1. TiFeRhAl in F-43m, no. 216, germanium-on-aluminum substitution: r²SCAN with HSE06 band edges trap level Et − Ev (+1/0) 1.29 eV, trap depth Ec − Et (+1/0) 0.00 eV
2. HfO2 in Pca21, no. 29, silicon-on-hafnium substitution complexed with a tantalum-on-hafnium substitution: r²SCAN (remark: some electrons of Si_Hf–Ta_Hf(-4) may be the host's own; some electrons of Si_Hf–Ta_Hf(-6) may be the host's own; Si_Hf–Ta_Hf(-6) may not be converged; the host may rearrange around Si_Hf–Ta_Hf(-6); the host may rearrange around Si_Hf–Ta_Hf(-4)) trap level Et − Ev (−4/−6) 4.88 eV
3. LaYZn2As2O2 in P4mm, no. 99, oxygen monovacancy: r²SCAN with HSE06 band edges (remark: further charges may be stable) trap level Et − Ev (+2/+1) 0.46 eV, trap depth Ec − Et (+2/+1) 1.11 eV
4. CdCON2H4Cl2 in P-1, In on Cd's site: DD-RSH-CAM trap level Et − Ev (+1/−1) 4.95 eV, trap depth Ec − Et (+1/−1) 2.41 eV
5. In7AlP8 in F-43m, Mg on In's site, site 24g at 0.0 0.25 0.25: HSE06 trap level Et − Ev (0/−1) 0.06 eV, trap depth Ec − Et (0/−1) 1.64 eV
6. anticotunnite Li2O, carbon-on-oxygen substitution: HSE06 (remark: further charges may be stable) trap level Et − Ev (+4/+2) 1.80 eV, trap depth Ec − Et (+4/+2) 5.69 eV, trap level Et − Ev (+2/0) 2.39 eV, trap depth Ec − Et (+2/0) 5.10 eV, trap level Et − Ev (0/−1) 3.60 eV, trap depth Ec − Et (0/−1) 3.89 eV
7. BN in F-43m, C on N's site next to a vacancy of B: HSE06 (remark: C_N–v_B(+1) can rearrange into a lower defect; C_N–v_B can rearrange into a lower defect) trap level Et − Ev (+1/0) 0.15 eV, trap depth Ec − Et (+1/0) 5.65 eV
8. Ca11Al14O32 in C2, no. 5, hydrogen in an interstitial position: DD-RSH-CAM trap level Et − Ev (+1/−1) 5.80 eV, trap depth Ec − Et (+1/−1) 1.58 eV
9. dolomite-type BaTi(BO3)2, oxygen monovacancy: r²SCAN with HSE06 band edges (remark: further charges may be stable; The perfect crystal gains by a distortion that a defect or a carrier set off in another calculation, so it is probably unstable at 0 K, and these numbers are for the undistorted form) trap level Et − Ev (+2/+1) 3.04 eV, trap depth Ec − Et (+2/+1) 1.19 eV
10. ilmenite-type ZnTiO3, lithium-on-zinc substitution: r²SCAN with HSE06 band edges trap level Et − Ev (+1/−1) 0.67 eV, trap depth Ec − Et (+1/−1) 4.10 eV
11. SrZr4(PO4)6 in R-3, no. 148, lithium-on-strontium substitution: DD-RSH-CAM (remark: further charges may be stable) trap level Et − Ev (0/−1) 2.31 eV, trap depth Ec − Et (0/−1) 6.73 eV
12. LiPrO2 in P21/c, no. 14, praseodymium on the lithium site: HSE06 (remark: 4f levels left out) trap level Et − Ev (−1/−2) 4.87 eV
13. ordered PbZr0.8Ti0.2O3 in Cm, no. 8, nitrogen-on-oxygen substitution, position 2a, x/a = 0.4, y/b = 0, z/c = 0.42: HSE06 trap level Et − Ev (+3/+2) 1.21 eV, trap depth Ec − Et (+3/+2) 2.78 eV
14. InP, zinc-on-indium substitution complexed with an indium monovacancy: r²SCAN (remark: Zn_In–v_In(0) can rearrange into a lower defect; the host may rearrange around Zn_In–v_In(0); Zn_In–v_In can rearrange into a lower defect) trap level Et − Ev (0/−3) 0.92 eV
15. rock-salt BaSe in Fm-3m, As on Se's site: r²SCAN+rVV10 with HSE06 band edges trap level Et − Ev (+3/+1) 0.24 eV, trap depth Ec − Et (+3/+1) 2.56 eV, trap level Et − Ev (+1/0) 0.55 eV, trap depth Ec − Et (+1/0) 2.26 eV, trap level Et − Ev (0/−1) 1.38 eV, trap depth Ec − Et (0/−1) 1.43 eV
16. ordered Ga0.75Al0.25N in P-43m, no. 215, nitrogen on the aluminum site: r²SCAN with HSE06 band edges trap level Et − Ev (+2/+1) 0.96 eV, trap depth Ec − Et (+2/+1) 2.67 eV, trap level Et − Ev (+1/0) 2.29 eV, trap depth Ec − Et (+1/0) 1.33 eV, trap level Et − Ev (0/−1) 2.44 eV, trap depth Ec − Et (0/−1) 1.19 eV
17. Cd4ZnTe5 in R3m, Al on Zn's site: HSE06 trap level Et − Ev (+1/0) 1.56 eV, trap depth Ec − Et (+1/0) 0.01 eV
18. Sr3WN4 in Pmn21, no. 31, lithium-on-strontium substitution, position 2a, x/a = 0, y/b = 0.14, z/c = 0: r²SCAN with HSE06 band edges (remark: further charges may be stable) trap level Et − Ev (0/−1) 0.58 eV, trap depth Ec − Et (0/−1) 2.55 eV
19. SbPS4 in P-1, no. 2, sulfur on the antimony site, site multiplicity 2, Wyckoff letter i, coordinates 0.14, 0.98, 0.34: HSE06 trap level Et − Ev (+1/−1) 0.84 eV, trap depth Ec − Et (+1/−1) 1.91 eV
20. Ca2VO4Cl in Pbcm, Cl vacancy: HSE06 (remark: further charges may be stable) trap level Et − Ev (+1/0) 3.66 eV, trap depth Ec − Et (+1/0) 1.27 eV
21. Li2Mg2P3O9N in P213, no. 198, nitrogen monovacancy: r²SCAN with HSE06 band edges trap level Et − Ev (−1/−2) 5.95 eV, trap depth Ec − Et (−1/−2) 1.51 eV, trap level Et − Ev (−2/−3) 6.05 eV, trap depth Ec − Et (−2/−3) 1.40 eV
22. Ag2MgSiSe3S in Cm, no. 8, nitrogen-on-sulfur substitution: DD-RSH-CAM (remark: further charges may be stable) trap level Et − Ev (0/−1) 0.53 eV, trap depth Ec − Et (0/−1) 1.90 eV
23. 4H-SiC, aluminum-on-silicon substitution complexed with hydrogen in an interstitial position: r²SCAN trap level Et − Ev (0/−2) 2.15 eV
24. SrS3 in Aea2, no. 41, hydrogen in an interstitial position: r²SCAN+rVV10 with HSE06 band edges trap level Et − Ev (0/−1) 0.30 eV, trap depth Ec − Et (0/−1) 1.73 eV